Computed values

- PbLaKSeTe2 [Cmcm]: DSH+SOC theoretical band gap 1.32 eV
- NbW2Pt2Al4 [No. 21]: MS2 theoretical band gap 0.00 eV
- TiAgIn [No. 63]: DFT (r2SCAN) theoretical band gap 0.00 eV
- black orthorhombic CsPbI3: hybrid DFT (HSE06) theoretical band gap 2.31 eV